Calculated properties

When Be2(BO3)F (space group R32) is calculated with r2SCAN, the unit cell volume (hexagonal axes) is 212.7 Å³ and the number of formula units Z is 3.
When ferrite (Fe) is calculated with PBEsol, the unit cell volume (2 atoms) is 21.71 Å³ and the volume per atom is 10.85 Å³.
We ran r2SCAN on lithium osmium chloride (LiOsCl6) (space group R-3, no. 148) and found that its unit cell volume (hexagonal axes, 24 atoms) is 544.6 Å³.
When WAl intermetallic (space group Cmcm, no. 63) is calculated with mBEEF, the cell volume (Z = 4) is 118.6 Å³.